In2Ni2La [C2/m] by DFT (r2SCAN) -> phonon energy below which half of the resistivity at 77 K lies 10 meV
antiperovskite Lu3InN [Pm-3m] by DFT (r2SCAN) -> phonon energy below which half of the resistivity at 77 K lies 12 meV
SnRhTh [P-62m] by PBEsol + spin-orbit coupling -> phonon energy below which half of the resistivity at 77 K lies 9.7 meV
Heusler SnCuRh2 by DFT (r2SCAN) -> phonon energy below which half of the resistivity at 77 K lies 14 meV
YNiIn [P-62m] by DFT (r2SCAN) -> phonon energy below which half of the resistivity at 77 K lies 13 meV
CuNiCa [Imma] by DFT (r2SCAN) -> phonon energy below which half of the resistivity at 77 K lies 15 meV
NbPSe [Immm] by DFT (r2SCAN) -> phonon energy below which half of the resistivity at 77 K lies 17 meV